With HSE06, we obtain for SrCuYS<sub>3</sub> (space group Cmcm) a cell volume V of 524.1 Å³ and a number of atoms in the cell of 24.

Calculations on MgNi2GaH (space group P4/mmm) with r²SCAN yield a cell volume V (5 atoms) of 53.55 Å³.

With PBEsol, we obtain for Hg<sub>2</sub>S (space group Pn-3m) a unit-cell volume (6 atoms) of 211.4 Å³.

Calculations on Cd<sub>4</sub>S<sub>3</sub>Te (space group P3m1) with Stillinger-Weber (force field) yield a conventional cell volume of 215.0 Å³ and a number of formula units Z of 1.

With r2SCAN+rVV10, we obtain for ordered Ta<sub>2</sub>NbMo<sub>0.5</sub>W<sub>0.5</sub>Co<sub>2</sub> (space group Amm2) a volume of the conventional unit cell (24 atoms) of 356.2 Å³ and a volume per atom of 14.84 Å³.

With r²SCAN, we obtain for AgMg<sub>4</sub>Zn (space group Cmmm) a conventional cell volume of 231.9 Å³, a number of formula units Z of 2 and a volume per atom of 19.32 Å³.

Calculations on In<sub>2</sub>NSb (space group R-3m) with PET-OMat-S (machine-learned potential) (remark: doubtful: it relaxed to a cell whose proportions differ from the given one's by over 8%) yield a cell volume V (hexagonal axes, Z = 3) of 247.4 Å³.

Calculations on IrAsTe (space group Pca2<sub>1</sub>) with HSE06 yield a unit cell volume of 234.9 Å³, a number of atoms in the cell of 12 and a volume per atom of 19.57 Å³.

Calculations on Ru2H (space group P-31m) with r²SCAN yield a volume of the unit cell of 87.57 Å³ and a number of formula units Z of 3.

With r²SCAN, we obtain for Mg<sub>2</sub>PtIn<sub>2</sub> (space group P4/mmm) a volume of the unit cell (Z = 2) of 203.8 Å³.

With r²SCAN, we obtain for kappa-Co<sub>3</sub>AlC (space group Pm-3m) a conventional cell volume of 50.21 Å³ and a number of atoms in the cell of 5.

With PET-OMat-S (machine-learned potential), we obtain for Sc<sub>2</sub>Ru<sub>3</sub>Sn (space group P-3m1) a unit-cell volume of 99.35 Å³ and a number of atoms in the cell of 6.

Calculations on potassium tantalum oxide (space group R-3) with LDA yield a conventional cell volume (hexagonal axes, Z = 6) of 433.1 Å³.

With HISS, we obtain for Cu4AlInS6 (space group Cm) a conventional cell volume of 456.9 Å³ and a number of formula units Z of 2.

Calculations on Ba2Au3 (space group R-3m) with LDA yield a cell volume V (hexagonal axes, Z = 3) of 437.2 Å³.

Calculations on Pt<sub>2</sub>Te<sub>3</sub> (space group P-3m1) with r2SCAN+rVV10 yield a volume of the conventional unit cell of 283.2 Å³, a number of atoms in the cell of 10 and a volume per atom of 28.32 Å³.

Calculations on NaCuTiSe<sub>3</sub> (space group P2<sub>1</sub>/m) with r²SCAN yield a unit cell volume of 251.3 Å³, a number of formula units Z of 2 and a volume per atom of 20.94 Å³.

With r²SCAN, we obtain for ordered CuIn<sub>0.5</sub>Ga<sub>0.5</sub>O<sub>2</sub> (space group P-3m1) a cell volume V (8 atoms) of 98.61 Å³.

Calculations on LaRuBN (space group P4/nmm) with MACE-MPA-0 (machine-learned potential) yield a volume of the conventional unit cell of 112.6 Å³ and a number of atoms in the cell of 8.

Calculations on Nb2Ir2GeSi (space group P21/c) with r²SCAN yield a unit cell volume of 364.6 Å³, a number of formula units Z of 4 and a volume per atom of 15.19 Å³.

With r2SCAN+rVV10, we obtain for SnSbTe<sub>4</sub> (space group C2/m) a unit cell volume of 374.6 Å³ and a number of atoms in the cell of 12.

With PBEsol, we obtain for Zr<sub>8</sub>CO<sub>3</sub> (space group C2/m) a unit-cell volume of 383.3 Å³ and a number of atoms in the cell of 24.

With PET-MAD-S 1.6+D3(BJ) (machine-learned potential), we obtain for ordered GaTe<sub>0.5</sub>S<sub>0.5</sub> (space group P2/m) a volume of the conventional unit cell of 206.3 Å³, a number of atoms in the cell of 8 and a volume per atom of 25.78 Å³.

With r²SCAN, we obtain for YNiF<sub>7</sub> (space group P2<sub>1</sub>) a unit-cell volume (Z = 2) of 227.7 Å³.